compound; symmetry; system; method; frequency of the lowest Γ-point optical mode (negative values denote imaginary frequencies) [cm^-1]
MgNbNi2; No. 225; -; PBEsol; 102.0
Ba2IrZnN; P4/mmm; +2% uniaxial strain along [110], other dimensions held; HISS; 32.84
rhombohedral BTO; No. 160; +2.4% biaxial strain in the (0001) plane; PBEsol; 138.4
PbMnMgF6; No. 149; -; PET-OMat-S (machine-learned potential); 78.63
In2Ga2N3As; Pmm2; +3.6% biaxial strain in the (010) plane; PET-OMAD-S (machine-learned potential); 60.79
ScAgPdIn; No. 216; -; r2SCAN; 84.07
PbSi3Ge4; No. 6; -; PBEsol; 46.75
NaPbSeF; No. 129; -; PET-MAD-S 1.6 (machine-learned potential); -35.01